Simulation summary

Crystal & Space group & Method & Remark & Result \\
\hline
Lu4Co4Tl3Ga & Pmm2 & PBEsol & the magnetic order is undecided & magnetic moment 0.00 μB/formula unit \\
Bi2Ge2S5 & P-3m1 & r²SCAN+rVV10 & - & M$_{tot}$ 0.00 μB per formula unit \\
BeFeSi & No. 194 & r²SCAN & - & total magnetic moment 1.21 μB per formula unit \\
Cs$_{2}$Ge$_{2}$Si$_{2}$O$_{9}$ & No. 147 & r²SCAN & - & magnetic moment per formula unit 0.00 μB \\